First-principles data

orthorhombic Cs2AsH (Cmcm) | r2SCAN+rVV10 shifted to the HSE06 gap | calculated excess of the optical onset over the energy gap: 0.58 eV | photon energy hν at the 10 per micron onset of direct absorption: 2.52 eV | direct optical absorption coefficient α at λ = 589 nm: 0.23 per μm | ideal solar cell efficiency for a 0.5 μm thick absorber with direct absorption only: 13.5 %